Dy3WO6(BO3) in P63
functional: r²SCAN
shear modulus μ: 68.0 GPa
E: 175 GPa
Poisson's ratio ν: 0.29
density: 8.33 g/cm3
inverse volume compressibility: 138 GPa
universal anisotropy factor A$_{U}$: 0.06